Computed values

β′-MoO3
functional: r²SCAN+U
unit cell volume (32 atoms): 427.8 Å³

LaAc4Pt4 (C2/m)
functional: DFT (r2SCAN)
volume of the conventional unit cell (Z = 2): 586.6 Å³
volume per atom: 32.59 Å³

ScB3N4 (Pmm2)
functional: DFT (LDA)
unit cell volume: 71.16 Å³
number of atoms in the cell: 8
volume per atom: 8.895 Å³

Cu2HgI4 (P-42m)
functional: GFN1-xTB (tight binding)
volume of the conventional unit cell (Z = 1): 238.2 Å³

K2InMoF6 (Pmmn)
functional: r²SCAN+U+rVV10
unit-cell volume: 386.4 Å³
number of formula units Z: 2
volume per atom: 19.32 Å³

ScZr4Zn (Cmmm)
functional: DFT (r2SCAN)
unit-cell volume: 261.2 Å³
number of atoms in the cell: 12
volume per atom: 21.77 Å³

hcp Y
functional: DFT (r2SCAN)
volume of the unit cell (2 atoms): 67.00 Å³
volume per atom: 33.50 Å³

MgCd2Zn5Se8 (P3m1)
functional: SevenNet-0 (machine-learned potential)
unit cell volume: 409.4 Å³
number of atoms in the cell: 16

Zr5N6 (R-3m)
functional: DFT (r2SCAN)
volume of the unit cell (hexagonal axes): 442.2 Å³
number of atoms in the cell: 33

Ag5Au3Sn (Imm2)
functional: DFT (r2SCAN)
volume of the unit cell: 324.0 Å³
number of formula units Z: 2
volume per atom: 18.00 Å³

CdO (Fm-3m)
functional: PET-OMat (a learned potential that was trained on PBE), at its own relaxed structure and not DFT's
cell volume V (Z = 4): 109.5 Å³

Zn4SSeTe2 (Cm)
functional: Stillinger-Weber (force field)
unit cell volume: 399.2 Å³
number of formula units Z: 2
volume per atom: 24.95 Å³

Ba2Te7O16 (P1)
functional: DFT (r2SCAN)
unit cell volume: 459.0 Å³
number of formula units Z: 1
volume per atom: 18.36 Å³

CsHgCl (P4/nmm)
functional: hybrid DFT (HSE06)
cell volume V: 255.7 Å³
number of formula units Z: 2

BeCdGeS2O2 (C2)
functional: DFT (LDA)
unit cell volume: 214.4 Å³
number of formula units Z: 2
volume per atom: 15.31 Å³

Zr2PdZn (Fm-3m)
functional: DFT-PBE
unit cell volume (Z = 4): 301.8 Å³